Calculated properties

[PET-OMAD-S (machine-learned potential)] YCuTe2 [C2/m]: volume of the unit cell (Z = 4) = 424.2 Å³
[PBEsol] Ru4HfTaSi4 [P4/mmm]: unit cell volume (10 atoms) = 148.9 Å³, volume per atom = 14.89 Å³
[PBEsol] Pb2ZnSSe2 [Imm2]: unit-cell volume = 287.9 Å³, number of atoms in the cell = 12, volume per atom = 23.99 Å³
[PBEsol] lead tin sulfide (PbSn3S4) [Cmmm]: conventional cell volume (16 atoms) = 386.1 Å³
[PBE] elemental bismuth [P63/mmc]: unit cell volume (2 atoms) = 63.26 Å³
[r2SCAN] cubic zirconium mononitride: cell volume V = 96.48 Å³, number of formula units Z = 4, volume per atom = 12.06 Å³
[r2SCAN] cubic diamond (carbon): unit cell volume = 45.21 Å³, number of atoms in the cell = 8
[PET-OMat-S (machine-learned potential)] Ta2NbMo3C3 [P3m1]: unit-cell volume = 119.8 Å³, number of formula units Z = 1
[HSE06] Fe(SO4)F [C2/c]: volume of the conventional unit cell = 339.6 Å³, number of atoms in the cell = 28, volume per atom = 12.13 Å³
[PET-OMat-S+D3(BJ) (machine-learned potential)] In2Ga3As3Sb2 [R3m]: unit cell volume (hexagonal axes, 30 atoms) = 827.2 Å³
[MACE-MPA-0 (machine-learned potential)] barium tin oxide [R-3]: cell volume (hexagonal axes, Z = 6) = 507.0 Å³
[PBEsol] Sc5As4S [I4/mmm]: volume of the unit cell (20 atoms) = 385.3 Å³
[r2SCAN] Tb6CrSbTe [P-6]: volume of the conventional unit cell = 254.8 Å³, number of atoms in the cell = 9, volume per atom = 28.31 Å³
[r2SCAN] LuB2C2 [Pbam]: unit cell volume (20 atoms) = 198.6 Å³
[MS-PBEl] molybdenum rhodium silicide (MoRh2Si) [P4/mmm]: unit-cell volume (Z = 1) = 54.03 Å³
[PBEsol] rhodium scandium aluminum sulfide (RhSc2AlS6) [R-3]: volume of the conventional unit cell (hexagonal axes, 30 atoms) = 549.6 Å³
[r2SCAN] cesium indium chloride (Cs3InCl6) [R-3]: volume of the unit cell (hexagonal axes) = 1114 Å³, number of atoms in the cell = 30, volume per atom = 37.13 Å³
[PET-MAD-S 1.6 (machine-learned potential)] zirconium titanium niobium nitride (ZrTi2NbN4) [Cmmm]: unit cell volume = 169.5 Å³, number of formula units Z = 2
[PBEsol] intermetallic MnIr3 [Cmcm]: volume of the conventional unit cell (Z = 4) = 214.0 Å³
[BEEF-vdW] Pb2CaNAs [P4/mmm]: volume of the conventional unit cell = 123.2 Å³, number of atoms in the cell = 5
[PET-OMAD-S (machine-learned potential)] intermetallic YHg [Pm-3m]: cell volume V (2 atoms) = 49.18 Å³
[PBEsol] strontium rhenium carbide (Sr2ReC2) [Pnma]: unit-cell volume = 406.0 Å³, number of atoms in the cell = 20
[LDA] Heusler ZrPd2Al [Fm-3m]: volume of the conventional unit cell = 253.9 Å³, number of formula units Z = 4
[MACE-MPA-0+D3(BJ) (machine-learned potential)] ordered Cd0.25Hg0.75Te [Amm2]: cell volume V (16 atoms) = 597.1 Å³, volume per atom = 37.32 Å³
[r²SCAN+rVV10] intermetallic AcPd2Bi2 [P21/m]: unit cell volume (10 atoms) = 253.1 Å³
[PBEsol] SiSn [P3m1]: unit cell volume = 213.7 Å³, number of formula units Z = 4
[PBE] hafnium nitride (Hf3N2) [R3m]: cell volume V (hexagonal axes, Z = 3) = 209.8 Å³
[r2SCAN] intermetallic Nb2VBi [P4/mmm]: unit cell volume (4 atoms) = 74.54 Å³, volume per atom = 18.63 Å³
[r2SCAN] sodium telluride (NaTe) [R3m]: unit cell volume (hexagonal axes, 12 atoms) = 387.0 Å³
[r2SCAN] aluminum niobium carbide (Al4NbC5) [I4/m]: volume of the conventional unit cell = 200.3 Å³, number of atoms in the cell = 20
[r²SCAN+D4] cadmium germanium diphosphide chalcopyrite: volume of the unit cell (Z = 4) = 355.4 Å³
[PBEsol] Li2RaGeSe4 [I-42m]: unit cell volume (16 atoms) = 415.5 Å³